DFT results

PBEsol gives GeSc2Te4 (I-4m2) a volume of the conventional unit cell of 399.3 Å³, a number of formula units Z of 2 and a volume per atom of 28.52 Å³.